## orthorhombic TaNb₂As₅ (space group Cmc2₁)
DFT-PBEsol results
unit-cell volume (32 atoms): 591.2 Å³

## tetragonal Cr₂Co (space group I4/mmm)
MACE-MPA-0 (machine-learned potential) results
cell volume V: 66.21 Å³
number of formula units Z: 2
volume per atom: 11.04 Å³